At the DFT (r2SCAN) level, TiGdGe (space group I4/mmm, #139) shows a unit cell volume of 258.0 Å³ and a number of formula units Z of 4.
According to MACE-MPA-0 (machine-learned potential), sodium germanate (space group Cmc2<sub>1</sub>, #36) has a unit cell volume of 347.4 Å³ and a number of formula units Z of 4.
According to hybrid DFT (HSE06), Ba<sub>4</sub>N<sub>2</sub>HBr (space group R-3m, #166) has a unit cell volume (hexagonal axes, 24 atoms) of 637.5 Å³.
According to mBEEF, Cu<sub>4</sub>ZrLi (space group F-43m, #216) has a unit cell volume (Z = 4) of 328.8 Å³ and a volume per atom of 13.70 Å³.
According to r2SCAN+U, V<sub>3</sub>Fe<sub>2</sub>CuO<sub>12</sub> (space group P-1, #2) has a unit cell volume (Z = 2) of 462.6 Å³ and a volume per atom of 12.85 Å³.
At the DFT (LDA) level, t-zirconia shows a unit cell volume of 65.06 Å³ and a number of formula units Z of 2.
According to DFT (r2SCAN), Ga<sub>2</sub>CuPt<sub>4</sub>Y (space group P4/mmm, #123) has a unit cell volume (Z = 1) of 126.0 Å³ and a volume per atom of 15.75 Å³.
According to DFT (r2SCAN), cesium niobate (space group P4mm, #99) has a unit cell volume of 90.30 Å³, a number of formula units Z of 1 and a volume per atom of 18.06 Å³.
At the DFT (r2SCAN) level, Ni3C (space group R-3c) shows a unit cell volume (hexagonal axes, Z = 6) of 229.9 Å³.
According to MACE-MPA-0 (machine-learned potential), NiSnBiSb (space group Pm) has a unit cell volume of 241.7 Å³ and a number of formula units Z of 2.
At the GFN1-xTB (tight binding) level, beta-tin Si (space group I41/amd) shows a unit cell volume of 67.32 Å³ and a number of atoms in the cell of 4.
According to PET-OMat-S (machine-learned potential), omega-titanium has a unit cell volume of 51.43 Å³ and a number of atoms in the cell of 3.
According to r2SCAN0, CsPO3 (space group Pma2) has a unit cell volume of 192.8 Å³, a number of atoms in the cell of 10 and a volume per atom of 19.28 Å³.
According to DFT (PBEsol), LiPr2Se3H (space group Immm) has a unit cell volume of 280.6 Å³, a number of atoms in the cell of 14 and a volume per atom of 20.04 Å³.
At the DFT (r2SCAN) level, Al<sub>3</sub>Ir (space group P6<sub>3</sub>/mmc, #194) shows a unit cell volume of 122.3 Å³ and a number of atoms in the cell of 8.
At the DFT (PBEsol) level, LiGaS2 (space group R-3m) shows a unit cell volume (hexagonal axes, Z = 3) of 193.4 Å³.